Computed values

- cubic V3Si: PBEsol unit cell volume 100.5 Å³, number of formula units Z 2
- Al2 In2 N7 Sc3 (R-3m): r²SCAN unit cell volume (hexagonal axes, 42 atoms) 455.1 Å³
- MoCoAl2 (P4/mmm): TM (remark: not the ground state; doubtful) unit cell volume (Z = 1) 53.32 Å³
- Ce1 K4 La3 Te8 (R-3m): r²SCAN+rVV10 unit cell volume (hexagonal axes, Z = 3) 1835 Å³